First-principles data

Calculations on orthorhombic Mo3 Ti1 (Cmmm) with EAM (force field) yield a conventional cell volume (8 atoms) of 128.3 Å³. Calculations on cubic Ir2 O12 S3 (Ia-3d) with DFT-HSE06 yield a unit cell volume (136 atoms) of 1598 Å³. Calculations on tetragonal C1 Mg1 N2 (I-42d) with DFT-r2SCAN yield a volume of the unit cell (Z = 8) of 441.4 Å³. Calculations on cubic Cs2 F6 Ir1 (Fm-3m) with DFT-r2SCAN yield a cell volume V of 731.5 Å³, a number of formula units Z of 4 and a volume per atom of 20.32 Å³. With GFN1-xTB (tight binding), we obtain for InGa3Al4P8 (R3m) a unit cell volume (hexagonal axes) of 1068 Å³ and a number of atoms in the cell of 48. Calculations on trigonal C1 Mn2 (P-3m1) with r²SCAN+rVV10 yield a cell volume V (3 atoms) of 30.93 Å³. Calculations on YScB4 (P6/mmm) with DFT-r2SCAN yield a cell volume of 66.36 Å³ and a number of atoms in the cell of 6. With BEEF-vdW, we obtain for rhombohedral As2 S6 Ti1 (R3) a unit cell volume (hexagonal axes, Z = 3) of 714.7 Å³. Calculations on Cd2Zn3O5 (R3m) with DFT-PBEsol yield a unit-cell volume (hexagonal axes) of 404.0 Å³, a number of formula units Z of 3 and a volume per atom of 13.47 Å³. Calculations on orthorhombic Ag2 Se4 Si1 Zn1 (I222) with r²SCAN+rVV10 yield a cell volume of 364.2 Å³, a number of formula units Z of 2 and a volume per atom of 22.76 Å³. With DFT (LDA), we obtain for CdZnGe (Cmcm) (remark: doubtful: this method may have relaxed the cell to another structure than the given one) a cell volume V of 238.7 Å³ and a number of formula units Z of 4. Calculations on monoclinic Pd2 Pt2 Sc2 Zn3 (Cm) with DFT-PBEsol yield a conventional cell volume of 273.9 Å³ and a number of formula units Z of 2. With OFR2, we obtain for Nb2MoCu (P4/mmm) a unit cell volume (Z = 1) of 62.50 Å³. Calculations on CsZnBP2O8 (P-1) with MACE-MPA-0 (machine-learned potential) yield a cell volume V (Z = 2) of 398.5 Å³. With DFT-r2SCAN, we obtain for monoclinic Au3 H4 P3 (C2/c) a unit-cell volume of 700.4 Å³ and a number of atoms in the cell of 40. Calculations on trigonal Hg1 N1 P1 Si1 (P3m1) with r²SCAN+rVV10 yield a unit cell volume of 68.43 Å³ and a number of atoms in the cell of 4. Calculations on tetragonal Al3 Ca1 Ni1 (I4mm) with DFT-r2SCAN yield a unit-cell volume of 184.2 Å³ and a number of atoms in the cell of 10. With DFT (LDA), we obtain for Mg2SSe (Ima2) a conventional cell volume of 771.5 Å³ and a number of atoms in the cell of 32. Calculations on AlN (P42/mnm) with DFT-r2SCAN yield a unit cell volume of 86.56 Å³ and a number of atoms in the cell of 8. Calculations on rhombohedral Ag1 Bi1 O6 Y2 (R3) with DFT-r2SCAN yield a volume of the unit cell (hexagonal axes) of 444.0 Å³ and a number of atoms in the cell of 30. With DFT-r2SCAN, we obtain for triclinic ordered Na₁.₅Li₀.₅Mo₃Se₄ (P-1) a unit cell volume of 363.1 Å³ and a number of atoms in the cell of 18. With DFT-r2SCAN, we obtain for Sr2MgPd3Al4 (P-4m2) a unit cell volume (Z = 1) of 209.8 Å³. With DFT-r2SCAN, we obtain for tetragonal Mo1 Rh8 (I4/mmm) a volume of the unit cell of 250.6 Å³ and a number of atoms in the cell of 18. Calculations on trigonal ordered CdSe₀.₅Te₀.₅ (P3m1) with DFT-PBE yield a cell volume V (4 atoms) of 132.0 Å³ and a volume per atom of 32.99 Å³.